Simulation summary

At the SOGGA level, CoMn (Pmma, no. 51) shows a cell volume (4 atoms) of 39.63 Å³.